r2SCAN+D4 predicts that AuXeF$_7$ (P1) has a net magnetic moment of 0.00 μB per formula unit.
r2SCAN+U+rVV10 predicts that MnSiO$_3$ (manganese metasilicate) (C2/c) has a net magnetic moment of 0.00 μB per formula unit.
r2SCAN predicts that VMnSb (P$\bar{6}$2m) has a net magnetic moment of 1.0 μB per formula unit.
r2SCAN gives Zr$_3$Ni$_3$InSb$_2$ (Imm2) a net magnetic moment of 0.00 μB per formula unit.
r2SCAN predicts that Ca5Si2 (Pbam) has a net magnetic moment of 0.00 μB per formula unit.
r2SCAN predicts that Na$_2$Al$_2$O(BO$_3$)$_2$ (P$\bar{3}$1c) has a net magnetic moment of 0.00 μB per formula unit.
r2SCAN+rVV10 gives Ba$_4$Zr$_3$O$_{10}$ (I4/mmm) a net magnetic moment of 0.00 μB per formula unit.
r2SCAN+rVV10 predicts that Cs$_4$SeCl$_2$ (Cmmm) has a net magnetic moment of 0.00 μB per formula unit.
r2SCAN predicts that LiEr$_3$Ir$_2$ (P4/mmm) (remark: 4f moments left out) has a net magnetic moment of 0.00 μB per formula unit.
r2SCAN+D3 gives Ti$_2$CuH$_2$ (I4/mmm) a net magnetic moment of 0.00 μB per formula unit.
r2SCAN predicts that Na6Th7GeF30 (R-3) has a net magnetic moment of 0.00 μB per formula unit.
r2SCANh gives V$_5$O$_9$ (P$\bar{1}$) (remark: the magnetic order is undecided) a net magnetic moment of 0.00 μB per formula unit.